With DFT-r2SCAN, we obtain for the (100) Zr2Ga surface (space group I4/mcm) (top layer half a plane of Ga, then Zr) an average surface stress (f_xx + f_yy)/2 (positive in tension) of 2.2 N/m.
With DFT-r2SCAN, we obtain for the (021) CrB-type HfPt surface (top layer Pt, then Hf) an average surface stress (f_xx + f_yy)/2 (positive in tension) of 0.6 N/m.
With DFT-r2SCAN, we obtain for the (211) Fe5Si3 surface (space group Im-3m) (top layer half a plane of Fe2Si2, then Fe3Si) an average surface stress (f_xx + f_yy)/2 (positive in tension) of 1.0 N/m.
With DFT-r2SCAN, we obtain for the (0001) Sc5Sn3 surface (space group P63/mcm) (top layer half a plane of Sc, then Sc3Sn3) an average surface stress (f_xx + f_yy)/2 (positive in tension) of 0.4 N/m.